r2SCAN with HSE06 band edges run on Dy3AgGeS7 in P63, iron substitutional on dysprosium, in the growth limit that most favours this defect finished: ΔEf(q = -3) with the Fermi energy at the VBM = 8.21 eV
r²SCAN run on Nb6Co7 mu phase(01-12) surface, outermost layer Nb2Co2, subsurface Co finished: magnetic moment within the atomic spheres of the uppermost Co atoms = 1.83 μB
r2SCAN+U run on Ca2MnSbO6 in P21/m, temp. 300 K finished: phonon frequency below which 50% of the heat is carried for a grain size of 100 nm = 87 cm⁻¹, phonon frequency below which 90% of the heat is carried for a grain size of 100 nm = 330 cm⁻¹
r²SCAN run on RaCuP2O7 in P-1 finished: E_above_hull = 0.0 meV per atom, crystal binding energy relative to isolated atoms = 5.33 eV/atom, D_calc = 5.16 g/cm3, ΔEf with SOC = -2.418 eV/atom
r2SCAN with hybrid band edges run on GaN–a-Si0.7Tb0.3O1.59N0.18 interface (remark: a learned potential made the glass; 4f levels left out) finished: VBO (GaN − Si0.7Tb0.3O1.59N0.18) = 1.04 eV
r²SCAN run on Na4MoO5 in I4 finished: E_above_hull = 6 meV per atom, crystal binding energy relative to isolated atoms = 4.47 eV/atom, D_calc = 3.59 g/cm3
r²SCAN run on Sr2MgIrO6 in Fm-3m finished: B = 143 GPa
r²SCAN run on tetragonal YOF finished: B = 92 GPa
r²SCAN run on HfSnO4 in I-4m2, at 300 K finished: intragranular κ_lat along the a axis (grain size 100 nm) = 16 W/m-K, single-grain lattice thermal conductivity κl (b axis, 100 nm grain) = 16 W/m-K, lattice thermal conductivity κL of an individual 100 nm crystallite along the c axis = 6.5 W/m-K
r²SCAN run on YBO2Te in Cmc21 finished: upper limit of the energy barrier to polarisation reversal = 281 meV per atom, polar double-well depth (upper bound) = 281 meV per atom, ideal polarisation reversal field (upper limit) = 119 MV/cm, energy of the nonpolar reference structure relative to the polar phase = 281 meV per atom
r2SCAN+rVV10 run on Pd2SbTe6 in R-3 finished: exfoliation energy = 33.6 meV/Å², exfoliation energy excluding the vdW contribution = 15.3 meV/Å²
r²SCAN run on Ni2IrSb in P4/mmm finished: average interband ε₂ between 800 and 2500 nm = 34
r²SCAN run on Ba2NbO4 in P4/mmm, spin-orbit: if heavy finished: intrinsic (phonon-limited) resistivity along the easy transport direction at 300 K = 16.55 uOhm cm, resistivity anisotropy ρ_max/ρ_min = 100.30, phonon-limited resistivity at 77 K from the Ziman formula (r2SCAN, including any spin-orbit correction) = 1.77 uOhm cm, phonon-limited TCR at 300 K (r2SCAN, including any SOC correction) = 0.471 % per K, electron transport relaxation time τtr at 300 K (Drude model, r2SCAN, incl. any SOC correction) = 22.6 fs, plasma frequency ωp (r²SCAN, with any spin-orbit correction) = 2.96 eV
r²SCAN run on CuBSeS(010) surface in Cc, outermost layer Se, subsurface Cu, from the bulk band edges finished: CBM depth below vacuum = 3.37 eV
r²SCAN run on Ba6RhAu3 in P21/c finished: theoretical electronic band gap Eg with SOC included = 0.00 eV
r2SCAN+rVV10 run on LaIrI in P-3m1 finished: density of states at the Fermi level with spin-orbit coupling = 0.25 per eV per atom
r2SCAN+rVV10 run on KBiGeTe3 in P3m1 finished: electric field gradient Vzz at K = -1.14 ×10²¹ V/m², asymmetry parameter η of the K EFG tensor = 0.00, size of the K NMR quadrupolar coupling CQ = 1.66 MHz, frequency of the uppermost K NQR line = 0.828 MHz, electric field gradient Vzz at Bi = 4.21 ×10²¹ V/m², asymmetry parameter η of the Bi EFG tensor = 0.00
r2SCAN+rVV10 run on C14H10Cl4Fe2N8 in P21/c finished: modulus of elasticity in shear = 9.5 GPa, elastic modulus (E) = 24.8 GPa, lateral contraction ratio ν = 0.30, D_calc = 2.13 g/cm3, B = 20.2 GPa, universal anisotropy index (5G_V/GR + KV/KR − 6) = 2.0
r²SCAN run on Ga2SbP in I-42d finished: electron effective mass m* = 0.18 mₑ
r²SCAN run on LiZn(CO3)(OH) in Pmn21 finished: electron effective mass m* = 0.57 mₑ
PBEsol+DMFT at 600 K with a fixed double counting run on Fe2Zn3 in I4/mmm finished: proportion of states on the magnetic ions at the poorer edge of the DMFT band gap, defined as 0 if the gap is absent or set by a broad band = 0.00 %
r²SCAN run on Fe3AuO in Cmcm finished: formation energy from the elements = -0.34 eV/atom
r²SCAN run on Ba3V4Ag3 in P21/m (remark: the magnetic order is undecided) finished: highest magnetic moment on any atom = 1.64 μB, Js = 0.15 T, absolute value of the spin polarization at EF = 3 %
MS-PBEl run on RbEuO2 in R-3m finished: formation energy from the elements = -2.26 eV/atom